Ba3P3O10Br (P2_12_12_1) was studied in r2SCAN, where its energy above hull (E_hull) equals 0.0 meV per atom, its cohesive energy Ec equals 5.61 eV per atom and its mass per unit volume equals 4.31 g/cm3.
Within vdW-DF2, Nb2C (P-3m1) (under biaxial strain of -1% in the (11-20) plane) is found to have a V/N of 14.7 A^3/atom.
Within G0W0+BSE, GeSi5N8 (I-4) is found to have a n at 589 nm including e–h interaction of 2.207.
Within r2SCAN+U, Eu2Cu(SO4)2(OH)4 (P2_1/c) is found to have an unsigned quadrupole coupling constant (QCC) of S of 4.34 MHz and a highest ν_NQR(S) of 2.41 MHz.
YB2(11-20) [P6/mmm] grown on WN(10-10) [P-6m2] was studied in r2SCAN+rVV10, where its work of separation equals 1.96 J/m^2, its minimum interfacial distance equals 1.62 Å and its contact potential difference V_CPD equals -2.08 eV.
Within PET-OMat-S (machine-learned potential), GaAl3N4 (R-3m) is found to have an isotropic average of the lattice thermal conductivity tensor at 300 K of 15.29 W/(m K), a lattice contribution to the thermal conductivity normal to the c axis at 300 K of 18.51 W/(m K), a phonon thermal conductivity along the c-axis at 300 K of 8.851 W/(m K) and an isotopically pure lattice thermal conductivity κ_pure at 300 K, averaged over x, y and z of 15.36 W/(m K).
Mn4Co3Rh (I4/mmm) was studied in r2SCAN, where its ε2^inter(3 eV) equals 23 and its ε2^inter(5 eV) equals 7.1.
Within r2SCAN, Hf3Zr2Pt2 (C2/m) is found to have a Hf 5d PDOS per atom integrated over occupied states of 3.0, an occupied Hf 5d band center relative to the Fermi level of -2.27 eV, a Zr 4d PDOS per atom integrated over occupied states of 3.0, an occupied Zr 4d band center relative to the Fermi level of -1.52 eV, a Pt 5d PDOS per atom integrated over occupied states of 8.8 and an occupied Pt 5d band center relative to the Fermi level of -4.51 eV.
Within HSE06+SOC, Sn2Sb2Te4S (P-3m1) is found to have an intrinsic conductivity normalised by the relaxation time τ at 300 K of 0.040 ×10¹⁸ per Ω m s, an intrinsic conductivity normalised by the relaxation time τ at 600 K of 0.39 ×10¹⁸ per Ω m s and an intrinsic conductivity normalised by the relaxation time τ at 900 K of 1.5 ×10¹⁸ per Ω m s.
Zr4MnBi (Pnma) was studied in r2SCAN, where its formation energy from the elements equals -0.23 eV per atom.
In experiments on La3B2N5 (monoclinic), the density is 6.162 g/cm³ (X-ray density). Within r2SCAN, La3B2N5 (P2_1/c) is found to have an energy above hull (E_hull) of 0.0 meV per atom, a cohesive energy Ec of 6.39 eV per atom and a mass per unit volume of 6.16 g/cm3.
GdPtP (P-6m2) was studied in r2SCAN, where its bare Drude plasma energy equals 3.70 eV, its smallest eigenvalue of the unscreened plasma frequency tensor equals 3.39 eV, its energy of the lowest-lying plasmon equals 16.04 eV, its solar absorptance of an opaque sample equals 55 %, its T_vis of a 10 nm film equals 34 % and its hyperbolic spectral bandwidth Δ(ħω) equals 0.00 eV.
Within r2SCAN+rVV10, melt-quenched amorphous Sn0.68Al0.18In0.14O1.84 (remark: a learned potential made the glass) is found to have a high-frequency dielectric constant ε∞ of 4.11 and a total static dielectric constant of 14.2.
C13H12AgN3S2 (P-1) was studied in r2SCAN+rVV10, where its energy separation ΔE to the next valence band equals 0.01 eV.
Within HSE06, LiSrScBr6 (P-31c) is found to have a theoretical electronic band gap of 4.60 eV.
GdRu2SiC (Cmcm) was studied in r2SCAN, where its average Bader charge of Gd equals 1.72 e, its average Bader charge of Ru equals -0.38 e, its average Bader charge of Si equals 0.17 e and its average Bader charge of C equals -1.13 e.
Se substituting for Sb in Ti2Pd2AlSb (I-42d) (in the growth limit that most favours this defect) was studied in r2SCAN with HSE06 band edges (remark: further charges may be stable), where its energy of formation for net charge +1 with the electron chemical potential at the VBM equals 1.13 eV and its energy of formation for net charge 0 with the electron chemical potential at the VBM equals 1.98 eV.
La2PdPt3Sn2 (P3m1) was studied in r2SCAN, where its EFG Vzz (Pd) equals 3.25 ×10²¹ V/m², its asymmetry parameter of the electric field gradient at Pd equals 0.00, its unsigned quadrupole coupling constant (QCC) of Pd equals 51.9 MHz and its highest ν_NQR(Pd) equals 15.6 MHz.
Within r2SCAN, Ti3MoIr2 (P-3m1) is found to have a formation energy from the elements of -0.86 eV per atom.
H at an interstitial site in AgPS (Pnma) was studied in DD-RSH-CAM (remark: further charges may be stable), where its ε(1+/1−) − Ev equals 0.65 eV and its Ec − ε(1+/1−) equals 0.34 eV.
Within r2SCAN+rVV10, Fe(110) [Im-3m] grown on Au(111) [Fm-3m], fit 3 is found to have a work of separation of 3.34 J/m^2, a minimum interfacial distance of 2.50 Å and a contact potential difference V_CPD of -0.507 eV.
MgZr2Pd2 (P4/mbm) was studied in r2SCAN, where its unsigned quadrupole coupling constant (QCC) of Zr equals 23.0 MHz, its highest ν_NQR(Zr) equals 6.83 MHz, its EFG Vzz (Pd) equals 10.1 ×10²¹ V/m², its asymmetry parameter of the electric field gradient at Pd equals 0.05, its unsigned quadrupole coupling constant (QCC) of Pd equals 161 MHz and its highest ν_NQR(Pd) equals 48.4 MHz.
La2TaNbO8 (P2) was studied in mBJ, where its theoretical lowest direct bandgap equals 4.413 eV.
HfTi3S8 (R-3m) was studied in r2SCAN0, where its theoretical lowest direct bandgap equals 1.630 eV.
The (11-1) surface plane of SrFeTeO6 (C2) was studied in r2SCAN, where its E_surf equals 0.85 J/m^2.
Within r2SCAN, Ca2Pd3CuSb4 (P-4m2) is found to have an EFG Vzz (Ca) of 0.84 ×10²¹ V/m², an asymmetry parameter of the electric field gradient at Ca of 0.31, an unsigned quadrupole coupling constant (QCC) of Ca of 0.825 MHz, a highest ν_NQR(Ca) of 0.175 MHz, an EFG Vzz (Cu) of -0.27 ×10²¹ V/m² and an asymmetry parameter of the electric field gradient at Cu of 0.00.
Within r2SCAN+rVV10, WTeSe (C2/m) is found to have a r.m.s. amplitude of vibration of tungsten parallel to the a axis at 298 K of 0.085 Å, a W rms displacement from equilibrium along b, ⟨u_b²⟩^(1/2), at 298 K of 0.074 Å, a root-mean-square displacement of tungsten along the c axis at 298 K of 0.060 Å, a r.m.s. amplitude of vibration of tellurium parallel to the a axis at 298 K of 0.089 Å, a Te rms displacement from equilibrium along b, ⟨u_b²⟩^(1/2), at 298 K of 0.081 Å and a root-mean-square displacement of tellurium along the c axis at 298 K of 0.073 Å.
Within rVV10, an atomically thin sheet of Hf2Sn2PtSe10 (Cm) (1 ML) is found to have an E_vac − E_VBM of 5.82 eV.
SrW2O6 (C2/m) (-1.5% biaxial strain in the (001) plane) was studied in HSE06, where its theoretical lowest direct bandgap equals 2.592 eV, its energy relative to the unstrained structure equals 6.102 meV per atom and its direction-averaged in-plane stress σip (positive for tension) equals -4.753 GPa.
Within r2SCAN, La3Ir3Ga (Cmcm) is found to have a C11 of 149 GPa, a C12 of 98.0 GPa, a C13 of 89.7 GPa, a C22 of 116 GPa, a C23 of 93.5 GPa and a C33 of 114 GPa.
Within r2SCAN, ZrZn2In (P4/mmm) is found to have an In 5p PDOS per atom integrated over occupied states of 2.8 and an occupied In 5p band center relative to the Fermi level of -3.06 eV.
The (010) surface of PdHf15O32 (C2) was studied in r2SCAN (remark: may be polar), where its E_surf equals 1.61 J/m^2.